First-principles data

r²SCAN predicts that Hf₂TaMn₉ [R3̄m, no. 166] has a sizes of spin moments (with spin-orbit coupling, Hf) of 0.18 μB.

r2SCAN+U gives SrMnIrO6 [P312] a sizes of spin moments (with spin-orbit coupling, Mn) of 2.58 μB, a sizes of spin moments (with spin-orbit coupling, Ir) of 1.03 μB and a sizes of spin moments (with spin-orbit coupling, O) of 0.19 μB.

r2SCAN+rVV10 predicts that Ag₃OsBr₆Cl₂ [C2/m, no. 12] has a sizes of spin moments (with spin-orbit coupling, Os) of 1.24 μB.

r²SCAN predicts that UHSe [P6̄m2, no. 187] has a sizes of spin moments (with spin-orbit coupling, U) of 2.12 μB and a net spin moment (with spin-orbit coupling) of 2.86 μB per formula unit.

r2SCAN+U predicts that MnSnO₄ [I4₁md, no. 109] has a sizes of spin moments (with spin-orbit coupling, Mn) of 2.61 μB.

r2SCAN+rVV10 predicts that KTl₂UCl₈ [P2/m, no. 10] has a sizes of spin moments (with spin-orbit coupling, U) of 1.00 μB and a net spin moment (with spin-orbit coupling) of 0.93 μB per formula unit.

r²SCAN predicts that Hf₄Ti₂In₃ [C2/m, no. 12] has a sizes of spin moments (with spin-orbit coupling, Ti) of 0.69 μB.

r²SCAN gives NbWCr2 [Fm-3m] a sizes of spin moments (with spin-orbit coupling, Nb) of 0.21 μB, a sizes of spin moments (with spin-orbit coupling, W) of 0.26 μB, a sizes of spin moments (with spin-orbit coupling, Cr) of 0.60 μB and a net spin moment (with spin-orbit coupling) of 0.62 μB per formula unit.

r2SCAN+U predicts that Sr₂YBiCu₂O₇ [Ima2, no. 46] has a sizes of spin moments (with spin-orbit coupling, Cu) of 0.59 μB.

r2SCAN+rVV10 predicts that CaEuI4 [P2/m] has a sizes of spin moments (with spin-orbit coupling, Eu) of 6.90 μB and a net spin moment (with spin-orbit coupling) of 6.98 μB per formula unit.

r2SCAN+U gives Mn₂PtO₆ [P321, no. 150] a sizes of spin moments (with spin-orbit coupling, Mn) of 2.60 μB.

r²SCAN gives Co₂Ir [C2/m, no. 12] a sizes of spin moments (with spin-orbit coupling, Co) of 2.06 μB, a sizes of spin moments (with spin-orbit coupling, Ir) of 0.57 μB and a net spin moment (with spin-orbit coupling) of 4.45 μB per formula unit.